1. Sr2FeMoO6 (I4/m): PBEsol+SOC total magnetic moment per formula unit 4.00 μB
2. PbPoO3 (Pna2_1): r2SCAN+rVV10 net moment per formula unit 0.00 μB
3. Cr2PN3 (Cmc2_1): r2SCAN meta-GGA total magnetic moment per formula unit 0.00 μB
4. AlGeSe (R-3m): optB86b-vdW total magnetic moment 0.00 μB/formula unit
5. NbMnCdZnO6 (P1): HSE06 hybrid DFT (remark: another spin order may be lower) net moment per formula unit 4.0 μB
6. FePS (P2_1/c): r2SCAN meta-GGA total magnetic moment 0.00 μB per formula unit
7. AlTi4C2Cl (P6_3/mmc): r2SCAN meta-GGA net magnetic moment 0.00 μB/formula unit
8. IrLiS2 (P-3m1): r2SCAN meta-GGA total magnetic moment per formula unit 0.00 μB
9. BiFeTi3Sc3Sb (P-62c): MVS (remark: another spin order may be lower) total spin moment 3.00 μB per formula unit
10. Gd2GeBr2 (P-3m1): r2SCAN+rVV10 total spin moment per formula unit 0.00 μB
11. Rh3ScB2 (P6/mmm): DFT (PBE) magnetic moment 0.00 μB per formula unit
12. Bi2PtRuZr2 (I-42d): r2SCAN meta-GGA magnetic moment 0.00 μB/formula unit